With EV93, we obtain for Fe2Co3Pt4 (C2/m) a magnetic moment per formula unit of 12.86 μB.